Computed values

* 4H-Ge: PET-MAD-S 1.6 (machine-learned potential) unit cell volume (8 atoms) 184.2 Å³
* half-Heusler HfPtGe (space group F-43m, no. 216): PET-OMAD-S (machine-learned potential) unit cell volume (12 atoms) 227.6 Å³, volume per atom 18.96 Å³
* K2SCl6 (space group C2/m, no. 12): r²SCAN unit cell volume 459.7 Å³, number of formula units Z 2
* PtCu2 (space group P-3m1, no. 164): GGA-PBE unit cell volume 40.21 Å³, number of formula units Z 1